Computed values

crystal	space group	system	theory	result	measured
cesium sulfate (Cs2SO4)	P-3m1, #164	-	DFT-PBE	theoretical density 3.81 g/cm3; formation energy ΔE_cp relative to the most competing phases 23 meV atom⁻¹; cohesive energy 4.26 eV/atom	Cs2SO4 (orthorhombic, Pnma): density 4.243 g/cm³
RbK3H4	Pm-3m	-	DFT-PBEsol	formation energy from the elements -0.2 eV/atom	-
La2SnTe3	P21/m	-	r2SCAN+rVV10	theoretical density 6.81 g/cm3; formation energy ΔE_cp relative to the most competing phases 53 meV atom⁻¹; cohesive energy 4.76 eV/atom	-
TlAlSi2Te5	P1, #1	-	r2SCAN+rVV10	theoretical density 5.17 g/cm3; cohesive energy 3.29 eV/atom	-
K6Pb	R-3	-	DFT-r2SCAN	theoretical density 1.55 g/cm3; cohesive energy 1.17 eV/atom	-
YbAuHg	P-62m, #189	-	DFT-PBEsol	non-f band gap (PBEsol, valence from the Hubbard-I limit) 0.0 eV	-
ScCoH6	R-3m	-	DFT-PBEsol	total magnetic moment per atom 0.0 μB/atom	-
ScBe2Ge2	P-3m1	-	DFT-r2SCAN	theoretical density 4.37 g/cm3; formation energy ΔE_cp relative to the most competing phases 143 meV atom⁻¹; cohesive energy 4.13 eV/atom; electronic DOS g(E_F) 0.32 per eV per atom	-
rocksalt scandium arsenide	-	(001) biaxial strain, ε = -2.4%	DFT-PBEsol	theoretical density 5.239 g/cm3; mean nearest-neighbor separation 2.640 Å; minimum first-shell distance around As 2.640 Å; maximum first-shell bond length around arsenic 2.725 Å; ε_zz (z normal to the (001) plane) 0.730 %	-
NaPbOBr	P4/nmm	-	r2SCAN+rVV10	theoretical density 5.72 g/cm3; cohesive energy 3.63 eV/atom	-
ZrMnAl	P6_3/mmc, #194	-	DFT-r2SCAN	total magnetic moment per atom 0.0 μB/atom	-
Sr3In	Fm-3m	-	DFT-r2SCAN	total magnetic moment per atom 0.0 μB/atom	-